C₂H₂O₄·2H₂O (space group #14) was studied in r2SCAN+rVV10, where its hole mass m_h at 16 degrees from [101̄] equals 3.2 m₀ and its m*_h,b equals 25 m₀. WYN₃ (space group #12) was studied in r2SCAN meta-GGA, where its hole mass m_h at 26 degrees from [101̄] equals 1.4 m₀, its m*_h,b equals 1.8 m₀ and its hole mass m_h at 18 degrees from [101] equals 2.0 m₀. Within r2SCAN+rVV10, YCeTe₃ (space group #63) is found to have a hole effective mass along [001] of 0.29 m₀, a m*_h,b of 0.82 m₀ and a m_h* along a of 0.94 m₀. Within r2SCAN+rVV10, ordered Ba₀.₂₅Sr₀.₅Ca₀.₂₅Se (space group #10) is found to have a hole mass m_h at 2 degrees from [101̄] of 0.92 m₀ and a m_h* perpendicular to that direction of 0.79 m₀. Within r2SCAN+U+rVV10, KCrSn2Br8 (space group P-1) is found to have an effective hole mass along a direction tilted 9° from the c axis of 1.4 m₀, a hole mass m_h at 15 degrees from [110] of 3.5 m₀ and a hole mass m_h at 16 degrees from [11̄0] of 11 m₀. NH4AlF4 (space group P42/mbc) was studied in r2SCAN+rVV10, where its in-plane (ab) hole effective mass equals 4.7 m₀ and its hole effective mass along [001] equals 4.8 m₀. Pd₃Cs₂S₄ (space group #69) was studied in r2SCAN+rVV10, where its hole effective mass along [001] equals 2.7 m₀, its m*_h,b equals 3.6 m₀ and its m_h* along a equals 3.7 m₀. Fr2B2S5 (space group Cmcm) was studied in r2SCAN+rVV10, where its m*_h,b equals 0.93 m₀, its m_h* along a equals 1.3 m₀ and its hole effective mass along [001] equals 5.2 m₀. LiNp5S8 (space group P1) was studied in r2SCAN meta-GGA, where its hole mass m_h at 22 degrees from [101̄] equals 4.6 m₀, its hole mass 20° off the (010) normal equals 9.0 m₀ and its hole mass m_h at 14 degrees from [101] equals 10 m₀. Within r2SCAN meta-GGA, CsBaCuF6 (space group C2/m) is found to have an effective hole mass along a direction tilted 2° from the c axis of 12 m₀. Within r2SCAN+rVV10, NbSe₂Cl₂ (space group #2) is found to have an effective hole mass along a direction tilted 5° from the c axis of 1.1 m₀, a hole mass 25° off the (010) normal of 5.1 m₀ and an effective mass of holes at 2° to the bc-plane normal of 10 m₀. Within r2SCAN meta-GGA, Ba₃Li₄Si₂N₆ (space group #12) is found to have a hole mass m_h at 9 degrees from [101] of 0.93 m₀, a m*_h,b of 1.2 m₀ and a hole mass m_h at 11 degrees from [101̄] of 5.1 m₀. KNa4GeAs3 (space group Pnma) was studied in r2SCAN+rVV10, where its m*_h,b equals 0.62 m₀, its m_h* along a equals 2.8 m₀ and its hole effective mass along [001] equals 6.8 m₀. RbAuI2Br (space group C2/m) was studied in r2SCAN+rVV10, where its m*_h,b equals 0.19 m₀, its effective hole mass along a direction tilted 4° from the c axis equals 0.20 m₀ and its effective mass of holes at 4° to the bc-plane normal equals 1.6 m₀. Within r2SCAN+rVV10, ZrLiCsSe₃ (space group #11) is found to have a hole effective mass along [101] of 0.56 m₀, a m*_h,b of 0.82 m₀ and a hole mass m_h at 4 degrees from [101̄] of 23 m₀. LiCl·H₂O (space group #63) was studied in r2SCAN meta-GGA, where its m*_h,b equals 1.2 m₀, its hole effective mass along [001] equals 3.8 m₀ and its m_h* along a equals 10 m₀. Within r2SCAN meta-GGA, DyPS₄ (space group #142) is found to have an in-plane (ab) hole effective mass of 2.1 m₀ and a hole effective mass along [001] of 1.0 m₀. SrHgNiF6 (space group P-31c) was studied in r2SCAN+U, where its in-plane (ab) hole effective mass equals 36 m₀. Within r2SCAN+U+rVV10, MnFeCl5 (space group C2/c) is found to have an effective hole mass along a direction tilted 2° from the c axis of 0.55 m₀, an effective mass of holes at 2° to the bc-plane normal of 1.4 m₀ and a m*_h,b of 4.5 m₀. Within r2SCAN+rVV10, oxygen difluoride (OF₂) (space group #62) is found to have a m*_h,b of 2.6 m₀, a m_h* along a of 13 m₀ and a hole effective mass along [001] of 16 m₀. KNbH2Cl8 (space group P-1) was studied in r2SCAN+rVV10, where its hole mass m_h at 5 degrees from [111] equals 3.9 m₀, its hole mass m_h at 19 degrees from [11̄1̄] equals 9.5 m₀ and its hole mass m_h at 11 degrees from [011̄] equals 12 m₀. Within r2SCAN+U, CrMn₂O₄ (space group #2) is found to have a hole mass m_h at 19 degrees from [101̄] of 1.6 m₀, a hole mass m_h at 20 degrees from [11̄0] of 3.2 m₀ and a hole mass m_h at 5 degrees from [111] of 24 m₀. Within r2SCAN+rVV10, SrK₂CsCl₅ (space group #71) is found to have a m*_h,b of 0.92 m₀ and a hole effective mass along [001] of 42 m₀. Within r2SCAN+U, SmCeO₂Cl₂ (space group #99) is found to have an in-plane (ab) hole effective mass of 18 m₀. Within r2SCAN meta-GGA, ZrPt₂O₆ (space group #162) is found to have an in-plane (ab) hole effective mass of 4.4 m₀ and a hole effective mass along [001] of 2.7 m₀. Within r2SCAN meta-GGA, La₂GeO₇C (space group #2) is found to have a hole mass m_h at 19 degrees from [111] of 1.9 m₀, a hole mass m_h at 8 degrees from [11̄0] of 5.5 m₀ and an effective hole mass along a direction tilted 20° from the c axis of 9.8 m₀. Within r2SCAN meta-GGA, Cd₂Li₂O₃ (space group #12) is found to have a m*_h,b of 0.39 m₀, a hole effective mass along [101̄] of 1.2 m₀ and a m* of holes at 21° from the normal to (001) of 21 m₀. Within r2SCAN meta-GGA, La₂H₄S (space group #166) is found to have an in-plane (ab) hole effective mass of 0.31 m₀ and a hole effective mass along [001] of 5.5 m₀. SmO₂H (space group #11) was studied in r2SCAN meta-GGA, where its m_h* along a equals 1.4 m₀, its m*_h,b equals 1.6 m₀ and its effective mass of holes along c* equals 6.1 m₀. CuAsO4 (space group I41md) was studied in r2SCAN meta-GGA, where its in-plane (ab) hole effective mass equals 1.4 m₀ and its hole effective mass along [001] equals 6.5 m₀. ordered K₀.₅Li₀.₅NpBr₄ (space group #2) was studied in r2SCAN+rVV10, where its effective hole mass along a direction tilted 7° from the c axis equals 2.2 m₀, its hole mass 21° off the (010) normal equals 10 m₀ and its effective mass of holes at 19° to the a-axis equals 39 m₀. Within r2SCAN+rVV10, C₂₁H₁₃BF₂N₂S (space group #2) is found to have an effective hole mass along a direction tilted 3° from the c axis of 4.1 m₀ and a hole mass m_h at 21 degrees from [11̄0] of 49 m₀.